DFT results

Ca6InO8 (space group Fm-3m); r2SCAN; energy above hull: 80 meV/atom; cohesive energy: 5.32 eV/atom; states at Fermi level: 0.31 per eV per atom; unenhanced Sommerfeld coefficient: 10.8 mJ/(mol K²); density: 3.70 g/cm³
TlNiPu2S4 (space group Cmcm); r2SCAN; energy above hull: 23 meV/atom; cohesive energy: 4.62 eV/atom; states at Fermi level: 0.34 per eV per atom; unenhanced Sommerfeld coefficient: 6.40 mJ/(mol K²); density: 7.74 g/cm³; formation energy with spin-orbit coupling: -1.455 eV/atom
L12 Ni3Pt (space group Pm-3m); r2SCAN; energy above hull: 0.0 meV/atom; cohesive energy: 5.00 eV/atom; states at Fermi level: 1.29 per eV per atom; unenhanced Sommerfeld coefficient: 12.16 mJ/(mol K²); density: 12.96 g/cm³; formation energy with spin-orbit coupling: -0.087 eV/atom
Sr4Y2Cu4Fe2O15 (space group Fmmm); r²SCAN+U; energy above hull: 43 meV/atom; states at Fermi level: 0.08 per eV per atom; unenhanced Sommerfeld coefficient: 5.4 mJ/(mol K²); density: 5.74 g/cm³
TiCo5 (space group F-43m), +1.5% biaxial strain in the (001) plane; PBEsol+DMFT; electronic heat capacity coefficient γ: 86.76 mJ/(mol K²)
CaMgPt (space group Pnma); r2SCAN; vibrational entropy (50 K): 13.8 J/(mol K); vibrational entropy (100 K): 39.3 J/(mol K); vibrational entropy (200 K): 80.1 J/(mol K); vibrational entropy (298 K): 107.4 J/(mol K); vibrational entropy (600 K): 158.1 J/(mol K); vibrational entropy (1000 K): 196.2 J/(mol K)
Ca3AuZn2 (space group P4/mmm); r2SCAN; energy above hull: 60 meV/atom; cohesive energy: 2.52 eV/atom; states at Fermi level: 0.64 per eV per atom; unenhanced Sommerfeld coefficient: 9.06 mJ/(mol K²); density: 5.16 g/cm³; formation energy with spin-orbit coupling: -0.426 eV/atom
MgFePt6 (space group P4/mmm); r2SCAN; energy above hull: 0.0 meV/atom; cohesive energy: 5.53 eV/atom; states at Fermi level: 0.75 per eV per atom; unenhanced Sommerfeld coefficient: 14.08 mJ/(mol K²); density: 17.41 g/cm³; formation energy with spin-orbit coupling: -0.446 eV/atom
Au4Sn3Sb (space group I4/mmm); r2SCAN; energy above hull: 37 meV/atom; cohesive energy: 3.32 eV/atom; states at Fermi level: 0.44 per eV per atom; unenhanced Sommerfeld coefficient: 8.32 mJ/(mol K²); density: 11.39 g/cm³; formation energy with spin-orbit coupling: -0.068 eV/atom
Ag3TaSe3S (space group R3m); r²SCAN+rVV10; vibrational entropy (50 K): 68.8 J/(mol K); vibrational entropy (100 K): 144.8 J/(mol K); vibrational entropy (200 K): 255.2 J/(mol K); vibrational entropy (298 K): 328.8 J/(mol K); vibrational entropy (600 K): 464.8 J/(mol K); vibrational entropy (1000 K): 565.6 J/(mol K)
monoclinic aluminum niobate (AlNbO4); r2SCAN; vibrational entropy (50 K): 2.4 J/(mol K); vibrational entropy (100 K): 15.0 J/(mol K); vibrational entropy (200 K): 52.2 J/(mol K); vibrational entropy (298 K): 88.8 J/(mol K); vibrational entropy (600 K): 173.4 J/(mol K); vibrational entropy (1000 K): 244.8 J/(mol K)
YIrIn (space group P-62m); r2SCAN; energy above hull: 6 meV/atom; cohesive energy: 5.35 eV/atom; states at Fermi level: 0.61 per eV per atom; unenhanced Sommerfeld coefficient: 4.32 mJ/(mol K²); density: 10.32 g/cm³; formation energy with spin-orbit coupling: -0.788 eV/atom
SrYZn4 (space group P6/mmm); r2SCAN; energy above hull: 0.0 meV/atom; cohesive energy: 2.34 eV/atom; states at Fermi level: 0.52 per eV per atom; unenhanced Sommerfeld coefficient: 7.38 mJ/(mol K²); density: 5.42 g/cm³
CaLaNi4Ge4 (space group P4/mmm); PBEsol+DMFT; electronic heat capacity coefficient γ: 18.59 mJ/(mol K²)
WPdB (space group Cmcm); r2SCAN; energy above hull: 68 meV/atom; cohesive energy: 6.31 eV/atom; states at Fermi level: 0.38 per eV per atom; unenhanced Sommerfeld coefficient: 2.67 mJ/(mol K²); density: 14.07 g/cm³; formation energy with spin-orbit coupling: -0.213 eV/atom
TaWMoCr (space group F-43m); r2SCAN; energy above hull: 133 meV/atom; cohesive energy: 6.25 eV/atom; states at Fermi level: 0.54 per eV per atom; unenhanced Sommerfeld coefficient: 5.12 mJ/(mol K²); density: 14.02 g/cm³; formation energy with spin-orbit coupling: 0.012 eV/atom
amorphous lanthanum hafnium zirconium oxynitride (Hf/(La+Hf+Zr) = 0.33, Zr/(La+Hf+Zr) = 0.28, N/(N+O) = 0.43); r²SCAN+rVV10 (remark: a learned potential made the glass); vibrational entropy at 300 K: 2.74 k_B per atom; zero-point energy: 60.2 meV/atom
Y4TiSi2O9F6 (space group Cmcm); r2SCAN; vibrational entropy (50 K): 20 J/(mol K); vibrational entropy (100 K): 90 J/(mol K); vibrational entropy (200 K): 260 J/(mol K); vibrational entropy (298 K): 409 J/(mol K); vibrational entropy (600 K): 733 J/(mol K); vibrational entropy (1000 K): 997 J/(mol K)
ordered LaNiSn0.5Si0.5As (space group P4mm); PBEsol+DMFT; electronic heat capacity coefficient γ: 6.472 mJ/(mol K²)
La2Ni2GeAs (space group Amm2); PBEsol+DMFT; electronic heat capacity coefficient γ: 8.310 mJ/(mol K²)
PdAu3In3Sn3 (space group P3m1); r2SCAN; energy above hull: 17 meV/atom; cohesive energy: 3.40 eV/atom; states at Fermi level: 0.34 per eV per atom; unenhanced Sommerfeld coefficient: 8.1 mJ/(mol K²); density: 10.12 g/cm³; formation energy with spin-orbit coupling: -0.278 eV/atom
Ta4WGeB2 (space group I4/mcm); r2SCAN; energy above hull: 0.0 meV/atom; cohesive energy: 7.66 eV/atom; states at Fermi level: 0.22 per eV per atom; unenhanced Sommerfeld coefficient: 4.08 mJ/(mol K²); density: 15 g/cm³; formation energy with spin-orbit coupling: -0.665 eV/atom
Ni2Zn13 (space group P-1); r2SCAN; energy above hull: 64 meV/atom; cohesive energy: 1.98 eV/atom; states at Fermi level: 0.26 per eV per atom; unenhanced Sommerfeld coefficient: 9.2 mJ/(mol K²); density: 7.80 g/cm³
Mg3Ag4Zn2In2 (space group P-3m1); r2SCAN; energy above hull: 57 meV/atom; cohesive energy: 2.32 eV/atom; states at Fermi level: 0.23 per eV per atom; unenhanced Sommerfeld coefficient: 5.8 mJ/(mol K²); density: 6.97 g/cm³